LDA+U predicts that Ge4Ir4LaSr [#65] has a density of states within about 0.2 eV of the Fermi level of 0.358 states/eV per atom.
r²SCAN+DMFT at 600 K with a fixed double counting, paramagnetic gives N9NaSc5Ti2V [#156] (double counting: fixed, bands: r2scan, kelvin: 600) a paramagnet's gap by DMFT of 0.0 eV, a paramagnet's largest lasting local moment along one axis by DMFT of 0.59 μB and a largest instantaneous local moment along one axis by DMFT of 1.84 μB.
PET-MAD-S 1.6 (machine-learned potential) gives ditantalum silicide [#140] a formation energy of -0.62 eV/atom. When it is measured, the formation enthalpy is -126.4 kJ/mol (tetragonal).
HSE06 with spin–orbit coupling gives Ag2CdS2Se2Si [#5] a undoped Seebeck coefficient with scattering by density of states (900 K) of -940 μV/K.